DFT results

compound; space group; functional; volume [Å³ per atom]
Ce2Ni2Al; P4/mbm; DFT (r2SCAN); 19